First-principles data

gadolinium chromium sulfide GdCrS3 (Pnma) by r2SCAN shifted to the HSE06 gap → theoretical optical absorption onset relative to Eg 0.69 eV, optical absorption edge at 10 μm⁻¹ (direct transitions only) 2.10 eV, 589 nm absorption coefficient due to k-conserving transitions 10 per μm, ideal solar cell efficiency η (thickness L = 0.5 μm, direct absorption) 17.7 %
intermetallic Sr2Mg17 (P6_3/mmc), (10-11) surface plane, Sr-terminated, with 2 Mg beneath by r2SCAN meta-GGA → E_vac − EF 3.27 eV
CsCl-type CsBr (Pm-3m) by r2SCAN+rVV10 → vibrational contribution to the free energy at 50 K 10 meV per atom, vibrational contribution to the free energy at 100 K -2 meV per atom, vibrational contribution to the free energy at 200 K -41 meV per atom, vibrational contribution to the free energy at 298 K -92 meV per atom, vibrational contribution to the free energy at 600 K -294 meV per atom, vibrational contribution to the free energy at 1000 K -622 meV per atom
intermetallic Ti3PdZn4 (Pmmn) by r2SCAN meta-GGA → average atomic basin volume of titanium from Bader analysis 13.0 Å3, average atomic basin volume of palladium from Bader analysis 19.2 Å3, average atomic basin volume of zinc from Bader analysis 15.5 Å3
Sr2PO3N (Pnma), (011) surface by r2SCAN meta-GGA → surface energy 1.01 J/m^2
CsCl-type IrAl, under 12 GPa by revTPSS → electronic density of states near the Fermi level (within about 0.2 eV) 0.235 states/eV per atom, average electron speed at the Fermi level 4.862 10⁵ m/s
Se5S (C2/c), (021) surface plane by r2SCAN+rVV10 → surface energy 0.19 J/m^2
gold indium tin antimonide Au4In2SnSb (Fmmm) by r2SCAN meta-GGA → average Bader charge of Au -0.72 e, average Bader charge of In 0.78 e, average Bader charge of Sn 0.79 e, average Bader charge of Sb 0.52 e
Sr2TaN3 (C2/c), interstitial H, in the growth that favours it most by r2SCAN with HSE06 band edges → E_f(q = +1, EF = E_VBM) -1.11 eV, E_f(q = -1, EF = E_VBM) 3.39 eV
yttrium bismuth oxide Y6BiO12 (R-3) by r2SCAN meta-GGA → atomic volume 13.9 Å³/atom
BaWO3F2 (P2_1), start: r²SCAN by GW (G0W0@r2SCAN) → theoretical bandgap 6.04 eV
gallium aluminum selenide GaAlSe2 (P-6m2) by DFT-LDA → mh* (harmonic average over directions) 0.371 m₀
LaInGeS4 (P21), Sb on Ge's site, in the growth that favours it most by r2SCAN+rVV10 with HSE06 band edges → E_f(q = +1, EF = E_VBM) 0.77 eV, E_f(q = 0, EF = E_VBM) 1.39 eV, E_f(q = -1, EF = E_VBM) 2.15 eV
cesium copper gold phosphide Cs4CuAuP2 (C2/m) by r2SCAN+rVV10 → formation enthalpy -0.51 eV/atom
iron niobium selenide FeNb4Se8 (P6_3/mmc) by r2SCAN meta-GGA → iron 3d occupation number per atom 6.4, mean energy of the filled iron 3d states measured from the Fermi level -3.07 eV, niobium 4d occupation number per atom 4.2, mean energy of the filled niobium 4d states measured from the Fermi level -2.67 eV, selenium 4p occupation number per atom 4.4, mean energy of the filled selenium 4p states measured from the Fermi level -3.40 eV
strontium tin fluoride SrSnF4 (P4/mmm), 119Sn Mössbauer spectrum by r2SCAN meta-GGA → chemical isomer shift of tin relative to SnO2 or CaSnO3 4.69 mm/s, nuclear quadrupole splitting of Sn -0.04 mm/s, principal EFG component Vzz at the Sn site 0.45 ×10²¹ V/m², tin electric field gradient (EFG) asymmetry parameter 0.00